formula; space group; case; functional; remark; result
melt-quenched amorphous ZrTiOx (Zr:Ti = 66:34); -; -; r2SCAN+rVV10; a learned potential made the glass; mass density ρm 4.95 g/cc
Cu2SSiTe3Zn; Cm; -; DFT-r2SCAN; signs depend on the cell's orientation; "lattice-mediated part of the Pockels coefficient r42 -0.42 pm/V; lattice-mediated part of the Pockels coefficient r23 0.26 pm/V; lattice-mediated part of the Pockels coefficient r13 0.08 pm/V; lattice-mediated part of the Pockels coefficient r51 -0.52 pm/V; lattice-mediated part of the Pockels coefficient r33 -0.01 pm/V; lattice-mediated part of the Pockels coefficient r53 0.38 pm/V"
Fe2Pd3Cu3; Immm; -; DFT-r2SCAN; -; "magnetic polarization J 0.74 T; spin polarization ratio at the Fermi level -44 %"
Ca2Ni3As; R-3m; on the lattice of Ca2Rh3As; DFT-PBEsol; -; minimum optical phonon frequency ω_min at the Γ point (imaginary modes negative) 59.96 cm^-1